First-principles data

We ran r2SCAN+U on Sr₂VWO₆ (C2/m) and found that its V spin moment magnitude (with SOC) is 1.49 Bohr magnetons and its W spin moment magnitude (with SOC) is 0.38 Bohr magnetons. When HfTcCoSn (F4̄3m) is calculated with r2SCAN meta-GGA, the Co spin moment magnitude (with SOC) is 0.67 Bohr magnetons. We ran r2SCAN+U on CsMnPuF₆ (P312) and found that its Mn spin moment magnitude (with SOC) is 4.27 Bohr magnetons, its Pu spin moment magnitude (with SOC) is 4.23 Bohr magnetons and its net spin magnetisation including spin-orbit coupling is 0.14 μB per formula unit. When NpHCl₆ (P1̄) is calculated with r2SCAN+rVV10, the Np spin moment magnitude (with SOC) is 2.00 Bohr magnetons. When BaNpO₃ (Pnma) is calculated with r2SCAN+U, the Np spin moment magnitude (with SOC) is 2.47 Bohr magnetons. When KEuCu₂Te₄ (P4mm) is calculated with r2SCAN+rVV10, the Eu spin moment magnitude (with SOC) is 6.77 Bohr magnetons and the net spin magnetisation including spin-orbit coupling is 6.71 μB per formula unit. We ran r2SCAN meta-GGA on Y₁₂Co₆Au (Im3̄) and found that its Co spin moment magnitude (with SOC) is 0.91 Bohr magnetons, its Au spin moment magnitude (with SOC) is 0.13 Bohr magnetons and its net spin magnetisation including spin-orbit coupling is 0.56 μB per formula unit. We ran r2SCAN+rVV10 on CaPu₃Br₈ (R3̄m) and found that its Pu spin moment magnitude (with SOC) is 5.28 Bohr magnetons and its net spin magnetisation including spin-orbit coupling is 17.59 μB per formula unit. We ran r2SCAN meta-GGA on Pu₂AsS (R3̄m) and found that its Pu spin moment magnitude (with SOC) is 4.64 Bohr magnetons and its As spin moment magnitude (with SOC) is 0.14 Bohr magnetons. When Na₂LaPaS₄ (P2/m) is calculated with r2SCAN meta-GGA, the Pa spin moment magnitude (with SOC) is 1.15 Bohr magnetons. When bismuth manganese oxynitrate (P312) is calculated with r2SCAN+U+rVV10, the Mn spin moment magnitude (with SOC) is 2.54 Bohr magnetons. We ran r2SCAN+rVV10 on PuI2Cl (Immm) and found that its Pu spin moment magnitude (with SOC) is 4.57 Bohr magnetons and its net spin magnetisation including spin-orbit coupling is 4.85 μB per formula unit. We ran r2SCAN meta-GGA on Fe3Ir (P4/mmm) and found that its Ir spin moment magnitude (with SOC) is 0.80 Bohr magnetons and its net spin magnetisation including spin-orbit coupling is 9.53 μB per formula unit. We ran r2SCAN meta-GGA on Ta₆FeRu (I4/mmm) and found that its Fe spin moment magnitude (with SOC) is 1.91 Bohr magnetons and its Ru spin moment magnitude (with SOC) is 0.18 Bohr magnetons. We ran r2SCAN+U on Ca₂PuO₄ (Pbam) and found that its Pu spin moment magnitude (with SOC) is 3.35 Bohr magnetons. We ran r2SCAN meta-GGA on MnAu₈ (I4/mmm) and found that its Mn spin moment magnitude (with SOC) is 4.37 Bohr magnetons. We ran r2SCAN meta-GGA on MnAu₁₄Al (P4/mmm) and found that its Mn spin moment magnitude (with SOC) is 4.35 Bohr magnetons. When AcBiCr₂O₆ (R3) is calculated with r2SCAN+U, the Cr spin moment magnitude (with SOC) is 2.38 Bohr magnetons. When Ag3TcI2F6 (P-1) is calculated with r2SCAN meta-GGA, the Tc spin moment magnitude (with SOC) is 1.44 Bohr magnetons and the net spin magnetisation including spin-orbit coupling is 2.10 μB per formula unit. We ran r2SCAN meta-GGA on Ac4Tc6O19 (I23) and found that its Tc spin moment magnitude (with SOC) is 0.98 Bohr magnetons. We ran r2SCAN meta-GGA on Cs₂NpIr₃O₁₂ (R3̄m) and found that its Np spin moment magnitude (with SOC) is 0.93 Bohr magnetons. When Ra2MnB6O12 (R-3) is calculated with r2SCAN+U, the Mn spin moment magnitude (with SOC) is 4.33 Bohr magnetons and the net spin magnetisation including spin-orbit coupling is 5.00 μB per formula unit. We ran r2SCAN+U on Rb4Np3PuO12 (C2/m) and found that its Pu spin moment magnitude (with SOC) is 3.32 Bohr magnetons. When Cu₃Cr₄Te₈ (Imm2) is calculated with r2SCAN meta-GGA, the Cr spin moment magnitude (with SOC) is 3.15 Bohr magnetons and the net spin magnetisation including spin-orbit coupling is 11.72 μB per formula unit. When Na₂PaSb₂Se₆ (C2/m) is calculated with r2SCAN+rVV10, the Pa spin moment magnitude (with SOC) is 0.89 Bohr magnetons and the net spin magnetisation including spin-orbit coupling is 0.93 μB per formula unit. We ran r2SCAN meta-GGA on filled skutterudite BaCo₄Sb₁₂ and found that its Co spin moment magnitude (with SOC) is 0.63 Bohr magnetons and its net spin magnetisation including spin-orbit coupling is 2.00 μB per formula unit. We ran r2SCAN meta-GGA on K3ReF8 (P63mc) and found that its Re spin moment magnitude (with SOC) is 0.95 Bohr magnetons. We ran r2SCAN meta-GGA on Mn2Pd3Au2 (C2/m) and found that its Mn spin moment magnitude (with SOC) is 4.19 Bohr magnetons. We ran r2SCAN+rVV10 on NiTh₆Cl₁₅ (Im3̄m) and found that its Ni spin moment magnitude (with SOC) is 0.31 Bohr magnetons and its net spin magnetisation including spin-orbit coupling is 0.99 μB per formula unit. We ran r2SCAN meta-GGA on Pa₂AsN₂ (P3̄m1) and found that its Pa spin moment magnitude (with SOC) is 0.23 Bohr magnetons and its net spin magnetisation including spin-orbit coupling is 0.84 μB per formula unit. We ran r2SCAN meta-GGA on Zr₂CoAu (Amm2) and found that its Co spin moment magnitude (with SOC) is 1.25 Bohr magnetons. We ran r2SCAN meta-GGA on Y3Co2Sn4 (C2/m) and found that its Co spin moment magnitude (with SOC) is 1.52 Bohr magnetons.